ZrNbSn intermetallic (I4/mmm); r²SCAN; unit-cell volume (Z = 4): 254.8 Å³; volume per atom: 21.23 Å³
GaLaAsF (P4/nmm); PBEsol; unit-cell volume: 159.3 Å³; number of formula units Z: 2; volume per atom: 19.91 Å³
brownmillerite barium indate; r²SCAN; unit-cell volume: 613.2 Å³; number of atoms in the cell: 36
gold tin bismuth antimonide (Au₆Sn₂Bi₃Sb) (Amm2); r²SCAN; unit-cell volume: 586.2 Å³; number of formula units Z: 2
VGe2 (P6222); r²SCAN; unit-cell volume (Z = 3): 129.7 Å³
AuRb₃CsICl₂ (Pm); CAM-B3LYP; unit-cell volume (8 atoms): 356.8 Å³
tellurium dioxide (TeO₂) (I4₁/a); PBEsol; unit-cell volume (48 atoms): 717.1 Å³; volume per atom: 14.94 Å³
Cs2RbIn9 (I-4m2); r²SCAN; unit-cell volume: 852.2 Å³; number of formula units Z: 2
RbGeBrCl2 (P21/m); r2SCAN+rVV10; unit-cell volume (Z = 2): 306.8 Å³; volume per atom: 30.68 Å³
Nb₄MnRu intermetallic (Pmma); PBEsol; unit-cell volume: 187.1 Å³; number of atoms in the cell: 12
sodium tungstate (Na₂WO₄) (Fd3̄m); r²SCAN; unit-cell volume: 751.0 Å³; number of atoms in the cell: 56
HfZr₂GeO₈ (I4̄); LDA; unit-cell volume (24 atoms): 251.7 Å³; volume per atom: 10.49 Å³